[r2SCAN with HSE06 band edges] HfO2 in Pca21, Pb on Hf's site: zero-phonon line energy E_ZPL for capture of a hole by the defect with charge -1 = 3.08 eV, Franck-Condon shift dFC for capture of a hole by a center of charge -1 = 1.00 eV, mean phonon energy ħω for hole capture at q = -1 = 62 meV, lower bound on the Huang–Rhys factor S for hole capture in charge state -1 = 16.1, classical activation energy for non-radiative capture of a hole by the defect with charge -1 = 1.09 eV, luminescence band maximum for radiative capture of a hole by the defect with charge -1 = 2.09 eV